First-principles data

r²SCAN+U+rVV10 predicts that RbLiFe2Cl8 (C2/m) has an energy above hull of 26 meV/atom and a density of 2.48 g/cm³.
r2SCAN meta-GGA predicts that Mg2ZnWN4 (I-42m) (at 300 K) has a lattice thermal conductivity of 39 W/(m K), an isotopically pure lattice thermal conductivity of 41 W/(m K), a lattice thermal conductivity in 100 nm grains of 15 W/(m K), a lattice thermal diffusivity of 17 mm²/s, an isochoric heat capacity of 2.37 MJ/(m³ K) and a heat capacity weighted anharmonic linewidth percent of frequency of 1.1.